{"formula": "NaLiBe2F6", "sg": "P43212, tetragonal", "xc": "r2SCAN", "unit cell volume [Å³]": 437.2, "number of formula units Z": 4}
{"formula": "Mo2CuNi", "sg": "Pmm2, orthorhombic", "xc": "r²SCAN+SOC", "cell volume (Z = 1) [Å³]": 52.94}
{"formula": "NaCe4S5", "sg": "I4/m, tetragonal", "xc": "r2SCAN", "cell volume (20 atoms) [Å³]": 487.8}
{"formula": "D03-ordered triiron aluminide", "xc": "AM05", "cell volume V [Å³]": 181.1, "number of atoms in the cell": 16}